Simulation summary

DFT-LDA predicts that WMoNi2Ir2 in P21/m, no. 11 has a volume of the conventional unit cell of 156.1 Å³ and a number of formula units Z of 2.
DFT (PBEsol) predicts that WGe in P213, no. 198 has a conventional cell volume (8 atoms) of 121.4 Å³ and a volume per atom of 15.17 Å³.